* At<sub>2</sub>AuRb<sub>3</sub> in No. 71: r2SCAN+rVV10 number of electrons in occupied 4p states per Rb atom 6.0, centroid of the occupied Rb 4p PDOS (E<sub>VBM</sub> = 0) -9.85 eV, number of electrons in occupied 5d states per Au atom 10, centroid of the occupied Au 5d PDOS (E<sub>VBM</sub> = 0) -0.93 eV, number of electrons in occupied 6p states per At atom 5.7, centroid of the occupied At 6p PDOS (E<sub>VBM</sub> = 0) -0.59 eV
* Cl<sub>5</sub>K<sub>2</sub>U in No. 62: r2SCAN+U number of electrons in occupied 3p states per K atom 6.0, centroid of the occupied K 3p PDOS (E<sub>VBM</sub> = 0) -13.98 eV, number of electrons in occupied 6d states per U atom 1.6, number of electrons in occupied 5f states per U atom 3.2, centroid of the occupied U 5f PDOS (E<sub>VBM</sub> = 0) -0.15 eV, number of electrons in occupied 3p states per Cl atom 5.5